Within r²SCAN+rVV10 with HSE06 band edges, rock-salt NdS(100) on top of hexagonal KSnAs(10-10) (remark: this method failed a lab check: a barrier's change between two metals on one substrate; 4f levels left out) is found to have an electron barrier of 0.745 eV and a hole barrier of 0.116 eV.

a Ti<sub>3</sub>Pt contact on BAs(001) was studied in r²SCAN with HSE06 band edges (remark: this method failed its lab check), where its electron barrier equals 0.94 eV and its hole barrier equals 0.82 eV.

Within r²SCAN+rVV10 with HSE06 band edges, rhombohedral HgIn(01-12) on top of rhombohedral Ba<sub>3</sub>W<sub>2</sub>O<sub>9</sub>(01-12) (remark: this method failed a lab check: a barrier's change between two metals on one substrate) is found to have an electron barrier of 1.14 eV and a hole barrier of 3.78 eV.

Within r²SCAN with HSE06 band edges, an AuCu<sub>3</sub> contact on 6H-SiC(000-1) (remark: this method failed its lab check) is found to have an electron barrier of 1.11 eV and a hole barrier of 1.80 eV.

Within r²SCAN with HSE06 band edges, TiIr on β-Ga2O3(001) (remark: this method failed its lab check) is found to have an electron barrier of -0.02 eV and a hole barrier of 4.20 eV.

interfacial nitrogen impurity on silicon lattice sites, TiSi(001) on Si(111) (sheet concentration of 1.95×10¹⁴ atoms/cm²) was studied in HSE (remark: another sort of site lies lower; a lone dopant may differ; an idealized interface; the same calculation in r2SCAN failed its lab check), where its electron barrier equals 0.20 eV and its hole barrier equals 0.95 eV.

Within r²SCAN+rVV10 with HSE06 band edges, Fd-3m ZrMo2(111) on C2/c Nb2O5(100) (remark: this method failed a lab check: a barrier's change between two metals on one substrate) is found to have an electron barrier of 0.182 eV and a hole barrier of 3.92 eV.

P4/mmm NbIr(100) on Cmcm Sr2Ta2O7(010) was studied in r²SCAN+rVV10 with HSE06 band edges (remark: this method failed a lab check: a barrier's change between two metals on one substrate), where its electron barrier equals -0.14 eV and its hole barrier equals 4.49 eV.